Computed values

C2GeSn3 (space group P3m1, No. 156) / PBE+D3(BJ) / conventional cell volume (6 atoms) 120.7 Å³ / volume per atom 20.12 Å³
tantalum mercury zinc carbide Ta8Hg2Zn2C7 (space group P-3m1, No. 164) / r2SCAN / volume of the conventional unit cell (19 atoms) 249.5 Å³